First-principles data

HSE06+BSE gives K3ClBr2 [P-3m1] (under 0.5 GPa pressure) a real part of the complex refractive index at 589 nm with excitonic effects of 1.779.
HSE06+BSE gives YSH [P-6m2] a real part of the complex refractive index at 589 nm with excitonic effects of 3.041.